Simulation summary

tin germanide Sn₃Ge₅ [Cm, #8] / RPBE / unit cell volume: 483.8 Å³ / number of formula units Z: 2
Ti-Mo-Tc compound TiMoTc₂ [Fm3̄m, #225] / r2SCAN / cell volume: 237.6 Å³ / number of formula units Z: 4 / volume per atom: 14.85 Å³
Mg2GeSiN4 [Pmn21] / r2SCAN / unit cell volume: 177.8 Å³ / number of atoms in the cell: 16
K₂NaAsCl₆ [R3̄, #148] / r2SCAN+rVV10 / volume of the unit cell (hexagonal axes, 30 atoms): 788.4 Å³ / volume per atom: 26.28 Å³
Mg-Ni-Ga compound MgNi₂Ga₃ [Cmcm, #63] / r2SCAN / unit-cell volume (Z = 4): 356.9 Å³ / volume per atom: 14.87 Å³
Y3AlO6 [R-3] / LDA / unit cell volume (hexagonal axes): 750.7 Å³ / number of atoms in the cell: 60 / volume per atom: 12.51 Å³
Zn₃SeTe₂ [I4̄m2, #119] / LDA / unit cell volume (Z = 2): 301.6 Å³
sodium cadmium zinc fluoride Na₂CdZnF₆ [Fm3̄m, #225] / MS2 / volume of the conventional unit cell (40 atoms): 583.8 Å³